Na3 S2 Se2 Ta1 [Fmm2, #42]
functional: r²SCAN+D3(BJ)-ATM
unit cell volume (Z = 4): 939.3 Å³

orthorhombic SiS2
functional: LDA
conventional cell volume: 270.4 Å³
number of formula units Z: 4

BaCu2Ge3O9·H2O [Cmcm, #63]
functional: r2SCAN
unit-cell volume: 839.5 Å³
number of atoms in the cell: 72
volume per atom: 11.66 Å³

WTeO6 [R-3]
functional: PBEsol
cell volume (hexagonal axes): 294.4 Å³
number of formula units Z: 3
volume per atom: 12.27 Å³